Computed values

[PBEsol+DMFT] rhombohedral Ni2PdCo2 in R-3m: electronic specific heat coefficient = 88.55 mJ/(mol K²)
[PBEsol+DMFT] orthorhombic IrTiZr in Imma: electronic specific heat coefficient = 6.111 mJ/(mol K²)
[PBEsol+DMFT] cubic AlCr3 in Pm-3n: electronic specific heat coefficient = 8.440 mJ/(mol K²)
[PBEsol+DMFT] tetragonal W3Ti2Ta in P4/mmm: electronic specific heat coefficient = 21.150 mJ/(mol K²)
[PBEsol+DMFT] hexagonal close-packed nickel (Ni): electronic specific heat coefficient = 28.36 mJ/(mol K²); vs experiment: Ni (Fm-3m): Sommerfeld coefficient 7.297 mJ/(mol K²) (from fit over 0-20 K, low-temperature calorimetry)
[PBEsol+DMFT] cubic Co2W in Fd-3m: electronic specific heat coefficient = 14.619 mJ/(mol K²)
[PBEsol+DMFT] orthorhombic CoVAs in Pnma: electronic specific heat coefficient = 16.536 mJ/(mol K²)
[PBEsol+DMFT] rock-salt titanium(IV) carbide (TiC) in Fm-3m, uniaxial [111] strain of -1%: electronic specific heat coefficient = 0.700 mJ/(mol K²); vs experiment: unstrained TiC (B1 (NaCl type), Fm-3m): Sommerfeld coefficient 0.51 mJ/(mol K²)